At the r2SCAN level, Mg2MoN4Sr (I-42m) shows a conventional cell volume of 221.1 Å³ and a number of formula units Z of 2.
At the PET-OMat-S (machine-learned potential) level, Ge7Zr10 (P-31m) shows a cell volume of 334.3 Å³, a number of formula units Z of 1 and a volume per atom of 19.67 Å³.
At the r2SCAN level, MnCoAs (P4/nmm) shows a volume of the conventional unit cell of 82.86 Å³ and a number of atoms in the cell of 6.
According to PBEsol, FeMn2Ni6Pd2Pt (P1) has a unit cell volume (12 atoms) of 144.6 Å³.
According to r2SCAN+rVV10, GdLuO4Rb2 (P2/m) has a unit cell volume of 133.8 Å³, a number of formula units Z of 1 and a volume per atom of 16.73 Å³.
At the MS-B86bl level, Ag4CaMg2 (I4/mmm) shows a cell volume of 288.5 Å³, a number of formula units Z of 2 and a volume per atom of 20.61 Å³.
According to r2SCAN, Mg2TiB6 (P6/mmm) has a cell volume of 83.07 Å³, a number of atoms in the cell of 9 and a volume per atom of 9.230 Å³.
At the PBEsol level, Ga2InN3 (P3m1) shows a unit cell volume (6 atoms) of 76.11 Å³.
According to PBEsol, AuCuZr (P-6m2) has a conventional cell volume of 49.28 Å³ and a number of atoms in the cell of 3.
At the r2SCAN level, SrGaBO4 (Cc) shows a volume of the conventional unit cell (28 atoms) of 337.1 Å³.
At the r2SCAN+rVV10 level, spinel O4SnZn2 (Fd-3m) shows a conventional cell volume of 639.2 Å³ and a number of atoms in the cell of 56.
At the PBEsol level, Au2MgSc (Fm-3m) shows a cell volume V of 288.3 Å³, a number of atoms in the cell of 16 and a volume per atom of 18.02 Å³.